Simulation summary

Ba2TmNbO6 (Fm-3m, #225) by r²SCAN => main component Vzz of the EFG tensor at Ba 0.00 ×10²¹ V/m², main component Vzz of the EFG tensor at Tm 0.00 ×10²¹ V/m², main component Vzz of the EFG tensor at Nb 0.00 ×10²¹ V/m²
CoAl32N31 (P-43m, #215) by r²SCAN => shear modulus 122 GPa, elastic modulus (E) 304 GPa